First-principles data

With HSE, we obtain for C20H15N3O (P-1) a calculated min. direct gap of 3.76 eV and a calculated band gap with SOC of 3.74 eV. Calculations on the (101) surface plane of Sr₅As₂OS (P4/mmm, #123) (a half-occupied layer of Sr₂O termination above Sr, from the bulk band edges) with HSE yield a surface ionization potential of 2.6 eV. Calculations on ThNCl (P4/nmm, #129) (at 600 K) with r²SCAN yield a size of cubic forces relative to harmonic forces in per cent for classical thermal motion of 16, a percent of heat-carrying phonon scattering due to four-phonon processes of 16 and a percentage of lattice thermal conductivity from wave-like tunnelling of 5. With GGA-PBEsol, we obtain for CsScC₂S₆ (R-3, #148) (on the lattice of CsAlC2S6) a minimum optical phonon frequency ω_min at the Γ point (imaginary modes negative) of -56.13 cm⁻¹. Calculations on P-6m2 TaN(10-11) on Pnnm CrB4(100) with r²SCAN+rVV10 yield an ideal work of separation of 4.96 J/m^2, a minimum distance across the interface d_min of 1.68 angstrom and a junction contact potential of -0.20 eV. With SevenNet-0 (machine-learned potential), we obtain for Ir₃Ga₂Al (P4/mmm, #123) (-0.75% biaxial strain in the (001) plane) a volume of 14 Å³ per atom. Calculations on Sc6Ni2Cu (Immm) with r²SCAN yield an absorption cross section per unit volume of a small sphere in water from 400 to 700 nm of 19 μm²/μm³ and an absorption cross section per unit volume of a small sphere in water from 700 to 1350 nm of 5.4 μm²/μm³. Calculations on La₃NiPt (P2₁/m, #11) with r²SCAN yield a second-order elastic constant C46 of 3.1 GPa. With r²SCAN, we obtain for V₁₂CrGa₃ (Pmmm, #47) a bulk resistivity times mean free path along the axis where the product is largest of 22.6 ×10⁻¹⁶ Ω m² and a spin polarization P of the electric current of -20 %. Calculations on a neutral oxygen vacancy (Vac_{O}) (next to 1 Ca and 5 Mg) in CaMg₆VO₈ (P4/mmm, #123) (32-atom cell) with PBEsol+DMFT yield a maximum PM-phase persistent d-shell moment of 2.919 μ_B and a largest instantaneous d-shell magnetic moment of 2.992 μ_B. With HSE, we obtain for an aluminum vacancy (V_{Al}) in w-AlN a full width at half maximum of the emission band at 300 K for electron capture at charge -2 of 0.60 eV. With r²SCAN+rVV10, we obtain for MnTiSe₄ (C2/m, #12) a second-order elastic constant C44 of 27.9 GPa, a second-order elastic constant C55 of 15.0 GPa, a second-order elastic constant C66 of 22.0 GPa, a second-order elastic constant C15 of -7.9 GPa, a second-order elastic constant C25 of -3.9 GPa and a second-order elastic constant C35 of -19.0 GPa. With r²SCAN+rVV10, we obtain for the (131) surface plane of Hf₃Se (Cmcm, #63) a WF of 3.9 eV. With r²SCAN, we obtain for Ca₃LaO₄ (I4₁32, #214) a lowest plasma energy ħω_p over all polarisations of 2.43 eV, a ratio of the second-largest to the largest principal plasma energy of 1, a planar-surface α_s of 62 %, a visible light transmission (VLT) at 10 nm film thickness of 94 %, a localized surface plasmon resonance quality factor −ε_1/ε_2 at 633 nm of 0.07 and a 633 nm reflectivity of 19 %. Calculations on RbPbBeBr₅ (C2/c, #15) with r²SCAN+rVV10 yield an electric field gradient V_zz at Rb of -4.27 ×10²¹ V/m², a Rb-site field-gradient asymmetry parameter of 0.93, an absolute value of eQV_zz/h at the rubidium nucleus of 13.8 MHz, a maximum rubidium nuclear quadrupole resonance (NQR) frequency of 7.82 MHz, an electric field gradient V_zz at Pb of -24.2 ×10²¹ V/m² and a Pb-site field-gradient asymmetry parameter of 0.32. Calculations on Nb₄Mo₃Ru₂ (P-3m1, #164) with PET-OMat-S (machine-learned potential) yield a shear modulus (VRH average) of 88.09 GPa, a Young's modulus (Voigt–Reuss–Hill average) of 233.8 GPa, an elastic tensor component C11 of 338.9 GPa, an elastic tensor component C12 of 162.8 GPa, an elastic tensor component C13 of 177.9 GPa and an elastic tensor component C33 of 312.2 GPa. Calculations on Fr₂Li₂SiO₄ (P-1, #2) with r²SCAN yield a volume of 17 Å³ per atom. Calculations on a zinc antisite on the mercury site (Zn_{Hg}) in ordered Mg₀.₂₅Hg₀.₂₅Zn₀.₅Se (I-42m, #121) (in the growth that favours it most) with r²SCAN+rVV10 with HSE06 band edges yield an E_form at the VBM (q = 0) of -0.03 eV. With PBEsol+SOC, we obtain for TaVMoIr (F-43m, #216) a density of states within about 0.2 eV of the Fermi energy of 0.953 states/eV per atom. With r²SCAN+U, we obtain for AuV₂O₆ (P-1, #2) a F_vib including zero-point energy at 50 K of 71 meV atom⁻¹, a F_vib including zero-point energy at 100 K of 69 meV atom⁻¹, a F_vib including zero-point energy at 200 K of 58 meV atom⁻¹, a F_vib including zero-point energy at 298 K of 41 meV atom⁻¹, a F_vib including zero-point energy at 600 K of -49 meV atom⁻¹ and a F_vib including zero-point energy at 1000 K of -221 meV atom⁻¹. With r²SCAN+rVV10, we obtain for NaAlZr2N4 (Cmcm) a bulk modulus of 153 GPa. Calculations on HfZrCSe (P63mc) with r²SCAN yield a volume of 16 Å³ per atom. Calculations on a selenium antisite on the cadmium site (Se_{Cd}) in ordered Cd₀.₂₅Zn₀.₇₅Se (Amm2, #38) with r²SCAN+rVV10 with HSE06 band edges (remark: further charges may be stable) yield a full width at half maximum of the emission band at 300 K for electron capture at charge +1 of 0.41 eV. With HSE, we obtain for the (100) surface plane of Ag₂In₃Sn₂ (C2/m, #12) (8.3 Å film) a calculated energy band gap of 0.0 eV.